compound; space group; theory; remark; total-energy difference E − E(ordered I-4m2) [meV atom⁻¹]
CaCoRuGe2; #5; rev-vdW-DF2; doubtful: it includes the strain energy of another functional's geometry; -4.502